Computed values

compound; system; theory; N(E) within ~0.2 eV of E_F [states/eV per atom]
Al4Co2PtRu; (11-20) slab, ~8 Å thick ({110} of the parent cubic lattice), outermost Al replaced by Ge; GAM; 0.560